r²SCAN gives ferroelectric LiNbO$_{3}$ (R3c, No. 161) a r2SCAN work of adhesion to Pd(001) of 0.66 J/m2, an interfacial energy with Pd(001) (r2SCAN) of 2.27 J/m2 and a wetting ratio with the palladium (001) surface calculated using the r²SCAN meta-GGA of 0.19.